r2SCAN meta-GGA run on InBiO3 in R3c, #161 finished: volume of the conventional unit cell (hexagonal axes, Z = 6) = 434.8 Å³
HSEsol run on dolomite-type MgSrC2O6 finished: volume of the conventional unit cell (hexagonal axes) = 337.3 Å³, number of formula units Z = 3
SCAN run on C14 Cr2Ti in P63/mmc, #194 finished: unit cell volume (Z = 4) = 157.6 Å³
DFT-LDA run on γ-MoC in P-6m2, #187 finished: unit cell volume = 19.99 Å³, number of atoms in the cell = 2, volume per atom = 9.995 Å³
DFT (PBEsol) run on BiRbS2 in R-3m, #166 finished: volume of the unit cell (hexagonal axes) = 336.4 Å³, number of formula units Z = 3, volume per atom = 28.04 Å³
r2SCAN meta-GGA run on PdCoSi4 in R-3m, #166 finished: conventional cell volume (hexagonal axes) = 252.5 Å³, number of atoms in the cell = 18, volume per atom = 14.03 Å³
SevenNet-0 (machine-learned potential) run on La2Si2O7 in P43212, #96 finished: volume of the unit cell = 624.1 Å³, number of formula units Z = 4, volume per atom = 14.18 Å³
r2SCAN meta-GGA run on cubic perovskite SrNbO3 in Pm-3m finished: cell volume = 65.85 Å³, number of formula units Z = 1
optB86b-vdW run on GeS2 in C2/c, #15 finished: conventional cell volume = 1184 Å³, number of formula units Z = 16
r2SCAN meta-GGA run on cubic TiO2 in Fm-3m, #225 finished: unit-cell volume (12 atoms) = 110.8 Å³
r2SCAN+SOC run on In3Ru6TaZr2 in Cmmm, #65 finished: unit cell volume (Z = 2) = 397.5 Å³
optB88-vdW run on InBN2 in P-6m2, #187 finished: conventional cell volume (Z = 1) = 58.65 Å³, volume per atom = 14.66 Å³
r2SCAN meta-GGA run on Ir3Pu5 in I4/mcm, #140 finished: unit-cell volume = 717.4 Å³, number of atoms in the cell = 32
PET-OMat-S (machine-learned potential) run on PtCo3GeSi3 in R3, #146 finished: unit cell volume (hexagonal axes, 24 atoms) = 292.9 Å³, volume per atom = 12.21 Å³
r2SCAN meta-GGA run on Sn2Co4ScGe4 in I-42m, #121 finished: cell volume V (22 atoms) = 349.4 Å³
DFT (PBE) run on Sn2GeSi5 in Cm, #8 finished: cell volume V = 388.9 Å³, number of atoms in the cell = 16
r2SCAN meta-GGA run on orthorhombic NiTiSi finished: cell volume = 155.7 Å³, number of atoms in the cell = 12, volume per atom = 12.97 Å³
PET-OMat-S (machine-learned potential) run on Co7V5 in C2/m, #12 finished: unit cell volume (Z = 2) = 275.4 Å³
DFT (PBEsol) run on AuK2F in R-3m, #166 finished: volume of the unit cell (hexagonal axes) = 304.4 Å³, number of atoms in the cell = 12
LAK run on Cu2RhAu in P4/mmm, #123 finished: conventional cell volume (Z = 1) = 58.17 Å³
HSE06 hybrid DFT run on Al6InSb7 in R3, #146 finished: conventional cell volume (hexagonal axes, Z = 3) = 1263 Å³
HSE06 hybrid DFT run on MgB2C2 in Pnnm finished: unit-cell volume (10 atoms) = 91.72 Å³, volume per atom = 9.172 Å³
DFT (PBEsol) run on SnGe2S6 in C2/c, #15 finished: cell volume = 875.0 Å³, number of atoms in the cell = 36
r2SCAN meta-GGA run on SnGeC2 in P-4m2, #115 finished: unit cell volume = 111.3 Å³, number of formula units Z = 2, volume per atom = 13.92 Å³